AsF<sub>3</sub> (Ama2, #40) was studied in optB88-vdW, where its cell volume (Z = 4) equals 264.4 Å³ and its volume per atom equals 16.53 Å³.

Zr<sub>3</sub>Ru<sub>2</sub>NiGa<sub>3</sub> intermetallic (P-62m, #189) was studied in BEEF-vdW, where its unit cell volume equals 151.6 Å³, its number of formula units Z equals 1 and its volume per atom equals 16.85 Å³.

Within DFT (PBEsol), face-centered cubic Ni is found to have a cell volume V of 41.53 Å³, a number of atoms in the cell of 4 and a volume per atom of 10.38 Å³.

Within DFT (PBEsol), BaHfPCl (R3m, #160) is found to have a volume of the unit cell (hexagonal axes) of 288.6 Å³ and a number of atoms in the cell of 12.